compound	space group	case	method	remark	m_e* [mₑ]
rhombohedral Sn4S6SeTe	R3m, rhombohedral	-	mBJ	-	0.46
argyrodite Li6O(PO4)Cl	-	-	r2SCAN	-	0.59
trigonal SrInAlF6	P312, trigonal	-	r2SCAN	-	1.00
monoclinic magnesium tin nitride	Cm, monoclinic	-	vdW-DF-cx	-	0.12
3C-aluminum nitride	-	+1.5% shear strain between [110] and [001]	PBEsol	doubtful	0.37
LiAgGaBr5	C2/c	-	r²SCAN+rVV10	-	0.40
orthorhombic NaCdAuTe2	Pccm, orthorhombic	-	r²SCAN+rVV10	-	0.31
tetragonal SrCuSeF	P4/nmm, tetragonal	+0.75% biaxial strain in the (001) plane	PBEsol	-	0.24
KCuI2Br6	P-1	-	r²SCAN+rVV10	-	1.40
trigonal NaCr(SO4)2	P-3, trigonal	-	r²SCAN+U	-	36.00
OsO2F4	P61	-	TASK	-	4.68
LaScO3	P2/c	on the lattice of LaLuO3	r2SCAN	-	1.46
rhombohedral LiCo(CO3)2	R-3, rhombohedral	-	r²SCAN+U	-	7.10
orthorhombic Ca2MgBiAs	Cmc2_1, orthorhombic	-	r2SCAN	-	0.34
triclinic C17H14O3S2	P-1, triclinic	-	r²SCAN+rVV10	-	6.00
triclinic Ba2Au4Sn2SeS5Te2	P1, triclinic	-	PBEsol	-	0.53
triclinic Tm3AuO6	P-1, triclinic	-	r2SCAN	-	2.10
triclinic BiNiO(AsO4)	P-1, triclinic	-	r²SCAN+U	-	1.40
C12H16CaK2N12O16	C2/m	-	r²SCAN+rVV10	-	3.50
rhombohedral Rb4BeP2	R-3m, rhombohedral	-	mBEEF	-	0.35
trigonal KHf2N3	P-3m1, trigonal	-	LDA	-	0.53
K2CO3	P21/c	-	r2SCAN	-	0.63
monoclinic FrVS2	C2/c, monoclinic	-	r²SCAN+rVV10	-	1.80
rhombohedral Cd2Mg3S3Se2	R3m, rhombohedral	-	r2SCAN	-	0.20